DFT results

## Zr4V3WFe4 (No. 38)
r2SCAN results
unit-cell volume: 385.2 Å³
number of atoms in the cell: 24

## FeIr2Ni8 (No. 12)
PET-OMat-S (machine-learned potential) results
unit-cell volume: 255.7 Å³
number of atoms in the cell: 22

## SnO2 (No. 137)
MACE-MPA-0 (machine-learned potential) results
unit-cell volume: 70.60 Å³
number of formula units Z: 2

## Cd5STe4 (I-4)
Stillinger-Weber (force field) results
unit-cell volume (20 atoms): 639.1 Å³
volume per atom: 31.95 Å³

## Sc2TiAlO6 (No. 123)
PBE results
unit-cell volume (10 atoms): 106.0 Å³

## Na2TlPO4 (Imm2)
PBEsol results
unit-cell volume (16 atoms): 237.5 Å³

## α-Ti (No. 194)
r2SCAN results
unit-cell volume: 34.60 Å³
number of atoms in the cell: 2

## CaRu4Ge6 (No. 121)
PBEsol results
unit-cell volume: 379.4 Å³
number of formula units Z: 2
volume per atom: 17.25 Å³